| Formula | Symmetry | System | Theory | Energy relative to the C2 order [meV/atom] |
|---|---|---|---|---|
| Cu2CdSnS2Se2 | P1, no. 1 | P1 configuration, 67% heteroatomic pairs | r2SCAN meta-GGA | 4.409 |